compound & space group & functional & remark & computed bandgap energy [eV] \\
\hline
rhombohedral TlNdTe$_{2}$ & R$\bar{3}$m & DFT-HSE06 & 4f levels left out & 0.9 \\